First-principles data

Crystal; Symmetry; Theory; Result
Zr3S4Te2; No. 156; HSE06+D3(BJ); "cell volume V 211.9 Å³; number of atoms in the cell 9"
NiPtRu4; No. 65; HSE06 hybrid DFT; "unit cell volume 158.6 Å³; number of atoms in the cell 12"
NbGaBa2O6; No. 225; r2SCAN meta-GGA; unit cell volume (40 atoms) 525.2 Å³
Hg4CdS5; No. 160; Stillinger-Weber (force field); "cell volume (hexagonal axes) 752.2 Å³; number of atoms in the cell 30"
YbSb2O4I; P4/mmm; MACE-MPA-0 (machine-learned potential); "volume of the conventional unit cell 139.6 Å³; number of atoms in the cell 8"
InAgIrMg; No. 216; DFT (PBEsol); "unit cell volume (Z = 4) 268.2 Å³; volume per atom 16.76 Å³"
WTaO4; No. 65; DFT-LDA; "cell volume V 133.4 Å³; number of formula units Z 2"
Mg2NiCu; Fm-3m; PET-OMAD-S (machine-learned potential); unit cell volume (16 atoms) 229.3 Å³